Crystal	System	Functional	Remark	Defect U_eff, charge state 0 [eV]	Defect U_eff, charge state -1 [eV]
amorphous HfSiO4	Bi on Hf's site, mean over sites	HSE06 hybrid DFT	this method failed its lab check; a learned potential made the glass; only 2 of 6 sites gave a value	-0.44	4.12